Calculated properties

## YBiF₆(100) (No. 225), top layer F, then YBiF₄
r2SCAN results
occupied surface-state level above the bulk VBM: 0.13 eV
energy of the lowest unoccupied surface state below the CBM: 0.56 eV
isotropic surface stress f (tensile positive): 0.9 N/m

## CaOCl (No. 12), nanosheet, 2 layers
vdW-DF-C09 results
remark: doubtful
electron effective mass: 0.86 m_e

## Ba2Sn (Pnma), (101) surface, ending in BaSn over Ba, from the bulk band edges
HSE06 results
surface IP: 2.66 eV

## Ca₃Ga₃Ge₂SbO₁₄ (No. 150)
TPSS results
computed bandgap: 3.49 eV